Computed values

## wurtzite aluminum arsenide
GFN1-xTB (tight binding) results
unit-cell volume: 86.75 Å³
number of atoms in the cell: 4
volume per atom: 21.69 Å³

## Li<sub>2</sub>MoO<sub>2</sub>F in No. 36
r2SCAN+U results
conventional cell volume: 233.0 Å³
number of formula units Z: 4

## Au4Ni in I4/mmm
EAM (force field) results
conventional cell volume: 158.2 Å³
number of atoms in the cell: 10
volume per atom: 15.82 Å³

## HfZrTi<sub>2</sub>Re<sub>8</sub> in No. 156
PET-OMat-S (machine-learned potential) results
cell volume (12 atoms): 203.3 Å³

## Ag<sub>2</sub>ZnSiS<sub>4</sub> in No. 121
r2SCAN+D3(BJ)-ATM+SOC results
volume of the conventional unit cell (16 atoms): 327.8 Å³

## Rb<sub>3</sub>AuC<sub>4</sub>N<sub>4</sub> in No. 161
r2SCAN+SOC results
unit cell volume (hexagonal axes): 1598 Å³
number of atoms in the cell: 72

## Zn2In2S5 in P-3m1
PET-OMat-S+D3(BJ) (machine-learned potential) results
conventional cell volume (9 atoms): 174.8 Å³

## Na3SbSe4 in I-42m
MACE-MPA-0 (machine-learned potential) results
cell volume V (16 atoms): 534.6 Å³

## Pd5CuSn4 in P4/mmm
DFT-r2SCAN results
volume of the unit cell (Z = 1): 173.7 Å³

## Cd<sub>4</sub>S<sub>2</sub>SeTe in No. 8
Stillinger-Weber (force field) results
volume of the unit cell: 442.6 Å³
number of formula units Z: 2

## ordered In<sub>1.5</sub>Al<sub>0.5</sub>Te<sub>3</sub> in No. 146
MS-PBEl results
cell volume V (hexagonal axes): 939.5 Å³
number of atoms in the cell: 30

## Ti2RuRhCo2Al2 in P-4m2
DFT-PBEsol results
unit cell volume (Z = 1): 102.8 Å³

## TaMnPd<sub>6</sub> in No. 123
MACE-MPA-0 (machine-learned potential) results
cell volume: 123.8 Å³
number of atoms in the cell: 8
volume per atom: 15.48 Å³

## hexagonal BaTcO<sub>3</sub>
DFT-r2SCAN results
unit cell volume (Z = 6): 407.1 Å³

## MoVP<sub>2</sub>F<sub>2</sub> in No. 187
rev-vdW-DF2 results
unit-cell volume (6 atoms): 84.55 Å³

## Ni<sub>3</sub>Co in No. 194
MACE-MPA-0 (machine-learned potential) results
unit cell volume (8 atoms): 87.42 Å³
volume per atom: 10.93 Å³

## La<sub>4</sub>Ir<sub>3</sub>Zn in No. 25
DFT-r2SCAN results
cell volume V (8 atoms): 197.9 Å³

## AuSnF6 in P-1
DFT-r2SCAN results
cell volume: 119.4 Å³
number of atoms in the cell: 8

## Hf<sub>2</sub>TiMo<sub>9</sub> in No. 71
HSEsol results
unit-cell volume (Z = 2): 381.0 Å³

## CuF2 in Pna21
r2SCAN+D4 results
conventional cell volume (12 atoms): 134.6 Å³

## Zr3C2 in P-3m1
r2SCAN+SOC results
conventional cell volume: 78.64 Å³
number of atoms in the cell: 5

## diamond-cubic Ge in Fd-3m
MACE-MPA-0 (machine-learned potential) results
conventional cell volume: 187.1 Å³
number of atoms in the cell: 8
volume per atom: 23.38 Å³

## C6H5AgN2O2S in P212121
r2SCAN+rVV10 results
unit cell volume: 708.6 Å³
number of formula units Z: 4

## Bi2AlO4Br in P4/nbm
r2SCAN+rVV10 results
unit cell volume (Z = 2): 254.4 Å³